According to r²SCAN+U, Zn7Ni8TiO16 (R-3m) (remark: the magnetic order is undecided) has a magnetic moment per formula unit of 1.88 μB.

According to r²SCAN, Re2Co21B6 (Fm-3m) (remark: the magnetic order is undecided) has a magnetic moment of 23.64 μB per formula unit.